First-principles data

compound; space group; system; method; remark; result; observed
ordered CaGa0.75Al0.25; Pmm2; -; r2SCAN meta-GGA; -; states at the Fermi level 0.45 per eV per atom; -
ordered FeSe1.5S0.5; Pmn21; -; r2SCAN+rVV10; -; net moment 0.00 μB/atom; -
SrIn; Fdd2; electrons; HSE06+SOC; -; "highest power factor over relaxation time (300 K) 16 ×10¹⁰ W/(m K² s); highest power factor over relaxation time (600 K) 38 ×10¹⁰ W/(m K² s); highest power factor over relaxation time (900 K) 48 ×10¹⁰ W/(m K² s)"; -
Pu(NO2)3; R3m; -; r2SCAN+U; -; volume 12.6 Å³/atom; -
calcium ferrite-type CaAl2O4; Pnma; -; HSE06 hybrid DFT; -; "calculated least direct gap 6.75 eV; calculated band gap with spin-orbit coupling 6.75 eV"; -
Ta3VSe8; R-3m; -; r2SCAN+rVV10; -; "field gradient Vzz (Ta) -17.1 ×10²¹ V/m²; field gradient's asymmetry (Ta) 0.18; quadrupole coupling size (Ta) 1309 MHz; highest NQR line (Ta) 280 MHz; field gradient Vzz (V) -3.35 ×10²¹ V/m²; field gradient's asymmetry (V) 0.10"; -
NiIrGe2; P21/m; -; r2SCAN meta-GGA; -; "interband ε2 (0.5 eV) 54; interband ε2 (0.75 eV) 39; interband ε2 (1 eV) 31; interband ε2 (1.25 eV) 26; interband ε2 (1.5 eV) 19; interband ε2 (2 eV) 18"; -
CsPu(SO4)2; P-1; -; HSE06 hybrid DFT; -; calculated band gap 3.79 eV; -
Ti2TaPd; P4/mmm; -; r2SCAN meta-GGA; metallic, and in good metals electrons carry most of the heat; "electronic thermal conductivity by Wiedemann Franz at 300 K 33 W/(m K); bulk over shear modulus 4.09; longitudinal sound speed 4.71 km/s; transverse sound speed 2.02 km/s; mean sound speed 2.29 km/s; Debye temperature 268 K; minimum lattice thermal conductivity 0.76 W/(m K)"; -
LaMg2Zn; Cmcm; -; r2SCAN meta-GGA; -; "states at the Fermi level per eV per atom of its element (La 5d) 1.46; states at the Fermi level per eV per atom of its element (La 4f) 0.11; states at the Fermi level per eV per atom of its element (Zn 3d) 0.007"; -
Ca5Bi3F; I4/mcm; Te on Bi's site, site 8h at 0.34 0.84 0, in the growth that favours it most; r2SCAN+rVV10 with HSE06 band edges; -; "formation energy with Fermi level at valence band top (charge +1) -0.05 eV; formation energy with Fermi level at valence band top (charge 0) 0.37 eV"; -
ScPd5Sb; P4/mmm; -; HSE06 hybrid DFT; -; calculated band gap 0.00 eV; -
zinc monoxide; -; zinc divacancy (v_Zn–v_Zn); HSE06 hybrid DFT; v_Zn–v_Zn(-4) may not be converged; binding energy (positive if they attract) (v_Zn(-2) + v_Zn(-2) → v_Zn–v_Zn(-4)) -1.41 eV; -
KAgF2; P63/mmc; biaxially strained by -1.5% in the (11-20) plane; r2SCAN+D3(BJ); -; "lowest optical phonon at the zone centre (negative if imaginary) 38.94 cm⁻¹; mean electronic relative permittivity 2.580; long-wavelength refractive index (mean over directions) 1.606"; -
Mg2NiWO6; R3; at 600 K; r2SCAN+U; -; "lattice thermal conductivity (a) 3.5 W/(m K); lattice thermal conductivity (b) 3.5 W/(m K); lattice thermal conductivity (c) 3.4 W/(m K)"; -
InP(110) [F-43m]/HoAuSn(110) [F-43m] interface; -; -; r2SCAN+rVV10; -; "work of separation 1.54 J/m²; shortest distance across 2.56 Å; interface dipole 0.49 eV"; -
(10-1) monoclinic lanthanum disulphide surface; -; terminated by La over S; r2SCAN meta-GGA; -; outer atoms move out from slab middle (La) -0.37 Å; -
CaRhIrGe2; I-4m2; -; r2SCAN meta-GGA; -; "states at the Fermi level per eV per atom of its element (Ca 3d) 0.18; states at the Fermi level per eV per atom of its element (Rh 4d) 0.25; states at the Fermi level per eV per atom of its element (Ir 5d) 0.26; states at the Fermi level per eV per atom of its element (Ge 4s) 0.033; states at the Fermi level per eV per atom of its element (Ge 4p) 0.18"; -
KTl2BSe3; P21/m; (10-1) surface; r2SCAN+rVV10; -; surface energy 0.24 J/m2; -
Ba2Zn2O2TeSe; P3m1; -; HSE06+SOC; -; "undoped Seebeck coefficient (a, 900 K) -249 μV/K; undoped Seebeck coefficient (c, 900 K) -1011 μV/K"; -
α-diiron trioxide; -; -; GW (G0W0 from r2SCAN); -; calculated band gap 2.34 eV; band gap 2.2 eV (hematite)
Ni14AlAs; P4/mmm; -; r2SCAN meta-GGA; -; "states at the Fermi level per eV per atom of its element (Ni 3d) 1.25; states at the Fermi level per eV per atom of its element (Al 3p) 0.18; states at the Fermi level per eV per atom of its element (As 4s) 0.064; states at the Fermi level per eV per atom of its element (As 4p) 0.24"; -
La2Rh4CuP3; P-4m2; -; r2SCAN meta-GGA; -; resistivity times mean free path along worst axis 56.2 ×10⁻¹⁶ Ω m²; -
Ca2ZnN2; I4/mmm; negative charge carriers (e⁻); HSE06+SOC; -; "Seebeck coefficient at 600 K (doping 1e+18 per cm³) -722 μV/K; Seebeck coefficient at 600 K (doping 1e+19 per cm³) -523 μV/K; Seebeck coefficient at 600 K (doping 1e+20 per cm³) -325 μV/K; Seebeck coefficient at 600 K (doping 1e+21 per cm³) -131 μV/K"; -
luzonite Ga3AlAs4; P-43m; As on Al's site, in the growth that favours it most; r2SCAN with HSE06 band edges; -; "formation energy with Fermi level at valence band top (charge +2) 0.22 eV; formation energy with Fermi level at valence band top (charge +1) 0.73 eV; formation energy with Fermi level at valence band top (charge 0) 1.71 eV; formation energy with Fermi level at valence band top (charge -1) 3.55 eV; formation energy with Fermi level at valence band top (charge -2) 5.52 eV"; -
Tl2Hg3Te4; C2/c; -; r2SCAN+rVV10; -; "electron mass (at 14° from the normal to the bc plane) 0.12 m_e; electron mass (along b) 0.16 m_e; electron mass (at 14° from c) 0.19 m_e"; -
Sn3Pt2Se10; P-3m1; biaxially strained by -2% in the (0001) plane; r2SCAN+D3(BJ); -; strain normal to the (0001) plane 2.682 %; -
SrBiIn2O6; R3; -; r2SCAN meta-GGA; -; "energy above hull 75 meV/atom; cohesive energy 4.45 eV/atom; density 7.24 g/cm³; formation energy with spin-orbit coupling -1.809 eV/atom"; -
Nb3Al2N; P4132; -; r2SCAN meta-GGA; -; "quadrupole coupling size (Al) 3.80 MHz; highest NQR line (Al) 1.14 MHz; field gradient Vzz (N) -0.93 ×10²¹ V/m²; field gradient's asymmetry (N) 0.00; quadrupole coupling size (N) 0.461 MHz; highest NQR line (N) 0.346 MHz"; -
Ni5AuZn4; P4/mmm; -; r2SCAN meta-GGA; -; "nearest neighbours (Ni–Zn) 2.44 Å; nearest neighbours (Ni–Au) 2.66 Å"; -
Pr2Cd6O8(O2); C2/m; -; r2SCAN meta-GGA; -; energy of formation -1.79 eV/atom; -
barium indium tantalate; Fm-3m; N replacing O; r2SCAN with HSE06 band edges; -; "transition level above valence band (0/-1) 1.95 eV; transition level below conduction band (0/-1) 3.93 eV"; -